Task: estimate the r²SCAN+rVV10 result for silver tin selenide (AgSnSe) in P2₁/c.
Answer: silver 4d occupation number per atom 9.8, band center ε_4d − E_F of occupied Ag states -4.92 eV, tin 5s occupation number per atom 1.7, band center ε_5s − E_F of occupied Sn states -7.00 eV, tin 5p occupation number per atom 2.3 and band center ε_5p − E_F of occupied Sn states -3.73 eV

Task: estimate the DFT (r2SCAN) result for dysprosium titanium silicide (DyTiSi) in P4/nmm.
Answer: dysprosium 5d occupation number per atom 2.2, band center ε_5d − E_F of occupied Dy states -1.79 eV, titanium 3d occupation number per atom 2.9, band center ε_3d − E_F of occupied Ti states -1.34 eV, silicon 3p occupation number per atom 3.2 and band center ε_3p − E_F of occupied Si states -2.31 eV

Q: What does r²SCAN+rVV10 give for C6H4Cl2CuN2 in P21/c?
A: The hydrogen 1s occupation number per atom is 0.7, the DOS-weighted average of E − E_VBM over occupied H 1s states is -6.22 eV, the chlorine 3p occupation number per atom is 5.6 and the DOS-weighted average of E − E_VBM over occupied Cl 3p states is -2.26 eV.

Task: estimate the r²SCAN+rVV10 result for FNSi in Pmn2₁.
Answer: silicon 3p occupation number per atom 1.0, DOS-weighted average of E − E_VBM over occupied Si 3p states -5.15 eV, nitrogen 2p occupation number per atom 4.6, DOS-weighted average of E − E_VBM over occupied N 2p states -3.64 eV, fluorine 2p occupation number per atom 5.6 and DOS-weighted average of E − E_VBM over occupied F 2p states -4.49 eV